DFT results

Task: estimate the DFT-HSE06 result for a (010) slab of Ba<sub>2</sub>CaIn<sub>2</sub>Sb<sub>4</sub> [No. 12] (5.1 Å film) (remark: doubtful: this k-mesh is coarse for a metal).
Answer: CBM depth below vacuum 3.3 eV

Q: What does DFT-HSE06 give for a (100) slab of RbVF<sub>4</sub>·2H<sub>2</sub>O [No. 15] (terminated by a half layer of Rb, with H beneath, from the bulk band edges)?
A: The CBM depth below vacuum is 1.9 eV.

Task: estimate the r2SCAN+rVV10 result for a (010) slab of copper(II) hexafluoroantimonate [No. 2] (terminated by a half layer of Cu, with 6 F beneath, from the bulk band edges).
Answer: CBM depth below vacuum 8.0 eV